Calculated properties

MoRhAs (Pnma)
functional: DFT-r2SCAN
unit cell volume: 176.5 Å³
number of atoms in the cell: 12

CaBeZn2S4 (I-42m, #121)
functional: DFT-r2SCAN
conventional cell volume: 322.0 Å³
number of formula units Z: 2

ScSe5 (Cmcm, #63)
functional: DFT (LDA)
unit-cell volume (Z = 4): 582.8 Å³

ZnAlBSe4 (I-4, #82)
functional: OFR2
conventional cell volume (Z = 2): 302.0 Å³
volume per atom: 21.57 Å³

MoRu2Zn (Fm-3m)
functional: AM05
volume of the conventional unit cell (16 atoms): 219.4 Å³

CoAuIn (Imma, #74)
functional: BLYP
conventional cell volume: 237.8 Å³
number of formula units Z: 4

SnTaSeTe3 (P3m1, #156)
functional: vdW-DF2
volume of the unit cell (6 atoms): 204.3 Å³

Pt2GeSi (Pmc21)
functional: DFT-PBE
unit-cell volume: 129.8 Å³
number of formula units Z: 2

manganese(II) molybdate (MnMoO4) (P2_1, #4)
functional: r2SCAN+U
volume of the unit cell (Z = 2): 130.4 Å³
volume per atom: 10.87 Å³

Hf2Ru2SiGe3 (Amm2, #38)
functional: DFT-HSE06
volume of the unit cell: 254.7 Å³
number of formula units Z: 2

RhNiIn2 (Fm-3m, #225)
functional: DFT-PBEsol
volume of the unit cell: 251.0 Å³
number of formula units Z: 4

Zr28Ti8In9Pb3C20Bi8As (P3m1, #156)
functional: DFT-r2SCAN
unit cell volume: 1426 Å³
number of atoms in the cell: 77

BaPr2FeS5 (I4/mcm)
functional: DFT-r2SCAN
volume of the unit cell (Z = 4): 853.2 Å³
volume per atom: 23.70 Å³

Bi6In2N (Fm-3m, #225)
functional: DFT-PBEsol
unit cell volume (36 atoms): 950.1 Å³

Y2ZrGeTe6 (Pmn21)
functional: r2SCAN+rVV10
unit cell volume (Z = 2): 569.2 Å³

Sc2TiPdPt4 (P4/mmm, #123)
functional: DFT-PBE
volume of the conventional unit cell: 130.8 Å³
number of formula units Z: 1